Calculated properties

In experiments on unstrained BeO (P63mc), the electronic permittivity is 3 (optical dielectric constant), the thermal conductivity is 2.5 W/(cm K) (approximate) and the thermal conductivity is 270 W/(m K) (ceramic, 323 K, 99.5% BeO). In experiments on unstrained BeO (bromellite, P63mc), the thermal conductivity is 370 W/(m K) (in the basal plane). We ran PBEsol on zincblende BeO (under biaxial strain of +1.5% in the (001) plane) and found that its min. optical phonon freq. at Γ (imag. as negative) is 698.1 cm⁻¹, its average high-frequency dielectric constant is 3.140, its κl,avg (300 K) is 391.7 W m-1 K-1, its κ_lat ⊥ c at 300 K is 393.0 W m-1 K-1, its lattice thermal conductivity parallel to c (300 K) is 389.1 W m-1 K-1 and its average lattice thermal conductivity of the isotopically pure crystal at 300 K is 401.9 W m-1 K-1.

When a-B0.55C0.28H0.17 (2.052 g/cm3) is calculated with r2SCAN+rVV10 (remark: a learned potential made the glass), the modulus of elasticity in tension is 216 GPa, the CN_avg is 4.69, the avg. bond length is 1.694 Å, the energy of formation is 0.249 eV/atom and the hydrostatic stress (compression positive) is 0.23 GPa.

We ran r2SCAN+rVV10 on a film of Fe(110) on rhombohedral oxyfluoride-structured YOF(0001) and found that its separation between the metal and substrate slabs is 2.26 Å.

We ran r2SCAN on Zr2Pt9Bi (space group P4/mmm) and found that its D(EF) with spin-orbit interaction is 0.27 per eV per atom.

We ran r2SCAN on cubic CoSe2 (space group Pa-3) and found that its distance between nearest selenium atoms is 2.43 Å and its Co–Se nearest-neighbor distance is 2.45 Å.

We ran r2SCAN with HSE06 band edges on a P vacancy in Be2Ge2As3P (space group C2) (remark: further charges may be stable) and found that its full width at half maximum of the emission band at 300 K for hole capture at charge -1 is 0.24 eV.

When La2InSi (space group Amm2) is calculated with r2SCAN, the electronic DOS in a window of about ±0.2 eV centered on the Fermi energy is 0.939 states/eV per atom, the mean magnitude of the group velocity on the Fermi surface is 2.390 10⁵ m/s, the free-carrier plasma energy averaged over all directions is 2.639 eV and the orientation-averaged ρλ product is 20.84 10⁻¹⁶ Ω m².

When a neutral N vacancy (site 5 of 5) in Ga2B3N5 (space group Cm) (30 atoms per supercell) is calculated with r2SCAN, the calculated maximum gap around the Fermi energy is 1.392 eV and the calculated HOMO-LUMO gap is 0.442 eV.

When Co3O4 (space group Fd-3m) is calculated with rVV10, the elastic stiffness coefficient c33 is 293 GPa, the elastic stiffness coefficient c44 is 90.7 GPa and the elastic stiffness coefficient c66 is 90.7 GPa.

We ran r2SCAN+rVV10 on Ag2F(10-10) deposited on Ga2AsP(100) [zincblende (110)] (remark: this method failed a lab check: work of separation) and found that its work per unit area to separate the interface into two free surfaces is 1.68 J/m^2.

When Fe2ZrGa (space group Pmma) is calculated with r2SCAN, the Vzz at the Zr nucleus is -6.15 ×10²¹ V/m², the ηQ(Zr) is 1, the magnitude of the Zr quadrupole coupling constant is 26.2 MHz, the highest-frequency Zr NQR line is 6.92 MHz, the Vzz at the Ga nucleus is 6.51 ×10²¹ V/m² and the ηQ(Ga) is 0.56.

We ran WC on VNi (space group Cmmm) and found that its electronic DOS in a window of about ±0.2 eV centered on the Fermi energy is 1.304 states/eV per atom and its mean magnitude of the group velocity on the Fermi surface is 2.188 10⁵ m/s.